Calculated properties

Ba2MgNa6 (C2/m) was studied in r2SCAN, where its spin polarization of the current (negative for minority spin) equals 0.00 %, its lowest intraband plasma frequency over all polarization directions equals 2.34 eV, its maximum plasma frequency over all directions equals 2.52 eV, its product of bulk resistivity and electron mean free path equals 39.5 10⁻¹⁶ Ω m², its ρλ figure of merit along the optimum axis equals 37.0 10⁻¹⁶ Ω m² and its worst-axis ρλ product equals 42.0 10⁻¹⁶ Ω m².
Within r2SCAN, Co3Ir3Nb2 (P-6m2) is found to have a Nb-4d N(EF) per eV per Nb atom of 0.36, a Co-3d N(EF) per eV per Co atom of 0.58 and an Ir-5d N(EF) per eV per Ir atom of 0.27.
Within r2SCAN, Fe2Ir5Ni3 (C2/m) is found to have a number of electrons in occupied 3d states per Fe atom of 6.5, a mean energy of the filled iron 3d states measured from the Fermi level of -3.61 eV, a number of electrons in occupied 3d states per Ni atom of 8.8, a mean energy of the filled nickel 3d states measured from the Fermi level of -2.09 eV, a number of electrons in occupied 5d states per Ir atom of 8.0 and a mean energy of the filled iridium 5d states measured from the Fermi level of -3.79 eV.
Within r2SCAN, Cu2Mg6Rh (P-3m1) is found to have an average Mg Bader charge of 1.34 e, an average Rh Bader charge of -2.57 e and an average Cu Bader charge of -2.74 e.
Within HSE06 with spin–orbit coupling, holes in double perovskite Ba2NbO6Sc is found to have a thermopower at 600 K for a doping level of 1e+18 cm⁻³ of 814 μV/K, a thermopower at 600 K for a doping level of 1e+19 cm⁻³ of 616 μV/K, a thermopower at 600 K for a doping level of 1e+20 cm⁻³ of 418 μV/K and a thermopower at 600 K for a doping level of 1e+21 cm⁻³ of 222 μV/K.
Within r2SCAN, Os2Ir3Ga2Al7 (P-4n2) is found to have a K0 of 189 GPa.
Within r2SCAN+rVV10, C12H21NO (P2_1) is found to have an electron density-of-states effective mass of 3.5 m₀, a NC (300 K) of 1.7e+20 cm⁻³, a ΔE to next CB of 0.18 eV, a hole effective mass of 6.1 m₀, a hole DOS mass mdh of 7.4 m₀ and an effective density of states at the valence band edge at room temperature of 5.1e+20 cm⁻³.
Within r2SCAN+rVV10, Ga2PtSr8 (C2/m) is found to have a first-neighbor distance r(Sr–Pt) of 2.98 Å and a first-neighbor distance r(Sr–Ga) of 3.21 Å.
Within SCAN+rVV10, SrMg2BiSb (Cmcm) is found to have an E_form of -0.66 eV per atom.
The (101) surface of Zr2TiGa2 (P4/mbm) (6.6 Å film) was studied in PBEsol+DMFT, where its highest long-lived on-site d-electron moment in the paramagnetic (PM) phase equals 0.446 μ_B, its highest instantaneous on-site magnetic moment of the d electrons equals 1.690 μ_B and its ratio of the quasiparticle effective mass to the band mass equals 1.170.
Within r2SCAN, Ca2PPt8 (Amm2) is found to have a principal component of the electric field gradient at the calcium site of 1.30 ×10²¹ V/m², an asymmetry parameter of the electric field gradient at Ca of 0.58, a magnitude of CQ(Ca) of 1.28 MHz, a highest ν_NQR(Ca) of 0.266 MHz, a principal component of the electric field gradient at the phosphorus site of 4.19 ×10²¹ V/m² and an asymmetry parameter of the electric field gradient at P of 0.69.
Within PBEsol, the (100) face of Fe2Se2Tl (I4/mmm) (film 7.2 angstroms in thickness) is found to have a WF of 4.37 eV.
Mn4Ru8SbAs3 (Pm-3m) was studied in PBEsol+DMFT, where its theoretical band gap Eg equals 0.00 eV.
Within r2SCAN, Al2Sr3Zn7 (R-3m) is found to have a reflectivity (450 nm) of 64 %, a reflectivity (550 nm) of 64 %, a reflectivity (633 nm) of 69 % and a reflectivity (650 nm) of 70 %.
Cu2NdSi2 (I4/mmm) was studied in r2SCAN, where its bare plasma frequency ωpl equals 5.26 eV, its r.m.s. Fermi speed equals 8.60 ×10⁵ m/s, its λ × ρ0 equals 15.6 ×10⁻¹⁶ Ω m², its smallest principal plasma frequency equals 5.23 eV, its largest principal value of ωp equals 5.31 eV and its resistivity × MFP along the best axis equals 14.3 ×10⁻¹⁶ Ω m².
The (20-1) face of monoclinic AsGe (As-terminated, with 2 As beneath) was studied in r2SCAN+rVV10, where its cleavage energy equals 21.3 meV Å⁻² and its half the trace of the surface stress tensor (tensile positive) equals 0.5 N/m.